Calculated properties

Sc4IrAu [P4/mmm] | HSE | E_f: -0.66 eV/atom
Sn3As2Se3Te3 [C2/m] | MACE-MPA-0 (machine-learned potential) | E_f: -0.14 eV/atom
YbFeF6 [R-3] | r2SCAN+U | E_f: -3.35 eV/atom
Mg2Ge3 [C2/m] | HSE | E_f: 0.08 eV/atom